PrSiP3 (Pna21, no. 33), (110) surface plane, top layer a half layer of P, then SiP, Pr, Pr, P, SiP (out of SiP2) and P, from the bulk band edges by DFT-r2SCAN (remark: 4f levels left out) => surface IP 4.3 eV